Simulation summary

1. Zr13Bi3 [Amm2, #38]: r²SCAN mean Bader basin volume (Zr) 21.6 Å³, mean Bader basin volume (Bi) 32.0 Å³
2. CaPd2Zn10 [Fmmm, #69]: r²SCAN mean Bader basin volume (Ca) 13.6 Å³, mean Bader basin volume (Pd) 18.4 Å³, mean Bader basin volume (Zn) 15.4 Å³
3. LaV4Fe8 [I4/mmm, #139]: r²SCAN mean Bader basin volume (La) 20.0 Å³, mean Bader basin volume (V) 11.7 Å³, mean Bader basin volume (Fe) 14.4 Å³
4. LiInF4 [Pbcn, #60]: r²SCAN mean Bader basin volume (Li) 2.8 Å³, mean Bader basin volume (In) 11.2 Å³, mean Bader basin volume (F) 13.8 Å³
5. ZrCoP [Pnma, #62]: r²SCAN mean Bader basin volume (Zr) 12.8 Å³, mean Bader basin volume (Co) 11.9 Å³, mean Bader basin volume (P) 16.7 Å³
6. Cs2RbNpBr6 [P2_1/c, #14]: r2SCAN+U mean Bader basin volume (Cs) 42.1 Å³, mean Bader basin volume (Rb) 29.2 Å³, mean Bader basin volume (Np) 22.1 Å³, mean Bader basin volume (Br) 46.5 Å³
7. Li4FeH6 [R-3c]: r²SCAN mean Bader basin volume (Li) 3.5 Å³, mean Bader basin volume (Fe) 11.8 Å³, mean Bader basin volume (H) 9.8 Å³
8. YPd3Ge2 [C2/m, #12]: r²SCAN mean Bader basin volume (Y) 15.6 Å³, mean Bader basin volume (Pd) 18.7 Å³, mean Bader basin volume (Ge) 16.8 Å³
9. RbF·H2O [Pnma, #62]: r²SCAN mean Bader basin volume (Rb) 26.4 Å³, mean Bader basin volume (O) 21.4 Å³, mean Bader basin volume (H) 1.5 Å³, mean Bader basin volume (F) 16.9 Å³
10. Mn5Si3-type Y5Si3: r²SCAN mean Bader basin volume (Y) 18.2 Å³, mean Bader basin volume (Si) 34.3 Å³
11. La2BiCuSe5 [Cmc2_1, #36]: r2SCAN+rVV10 mean Bader basin volume (La) 21.7 Å³, mean Bader basin volume (Bi) 23.2 Å³, mean Bader basin volume (Cu) 14.5 Å³, mean Bader basin volume (Se) 29.1 Å³
12. C11H7ClFN3O [Cc, #9]: r2SCAN+rVV10 mean Bader basin volume (C) 9.0 Å³, mean Bader basin volume (H) 5.6 Å³, mean Bader basin volume (O) 18.6 Å³, mean Bader basin volume (N) 14.8 Å³, mean Bader basin volume (Cl) 28.7 Å³, mean Bader basin volume (F) 17.4 Å³
13. Fe2MoAl [Fm-3m]: r²SCAN mean Bader basin volume (Fe) 14.3 Å³, mean Bader basin volume (Mo) 15.8 Å³, mean Bader basin volume (Al) 7.5 Å³
14. C12H14Cl2N2 [Pnnm, #58]: r2SCAN+rVV10 mean Bader basin volume (C) 10.3 Å³, mean Bader basin volume (H) 5.5 Å³, mean Bader basin volume (N) 10.5 Å³, mean Bader basin volume (Cl) 35.7 Å³
15. Ba3Te2Br [C2/m]: r2SCAN+rVV10 mean Bader basin volume (Ba) 30.5 Å³, mean Bader basin volume (Te) 54.3 Å³, mean Bader basin volume (Br) 42.7 Å³
16. HfZr2Ni2Pd2As4 [Pm]: r²SCAN mean Bader basin volume (Hf) 13.8 Å³, mean Bader basin volume (Zr) 13.7 Å³, mean Bader basin volume (Ni) 13.3 Å³, mean Bader basin volume (Pd) 18.9 Å³, mean Bader basin volume (As) 21.0 Å³